crystal & symmetry & functional & remark & result \\
\hline
hexagonal Hf$_2$NiAsP & P6$_3$/mmc, No. 194 & DFT (r2SCAN) & - & volume 16.3 Å³/atom \\
Ag3In(PO4)2 & C2/m & DFT (r2SCAN) & - & computed least direct gap 2.05 eV \\
hexagonal TiWAlC & P6$_3$mc, No. 186 & PW91 & - & computed band gap 0.00 eV \\
monoclinic ReB$_2$C & C2/m, No. 12 & DFT (r2SCAN) & the magnetic order is undecided & net moment 0.14 μB/atom \\
hexagonal Hf$_3$W$_2$Ga$_3$H & P6$_3$/mcm, No. 193 & a learned potential, quasi-harmonic to first order, on a structure that the potential relaxed and DFT didn't & - & thermal expansion along c at 300 K by a learned potential 10.4 10⁻⁶/K \\
Ag3AuS2 & R-3m & hybrid DFT (HSE06) & - & computed band gap 1.90 eV \\
SnGe & P-3m1 & WC & - & density of states within about 0.2 eV of the Fermi level 0.226 states/eV per atom; mean Fermi velocity 4.390 10⁵ m/s \\
tetragonal CsNaS & P4/nmm, No. 129 & r2SCAN, of the electrons alone, at long wavelengths & - & birefringence 0.004; refractive index 1.897 \\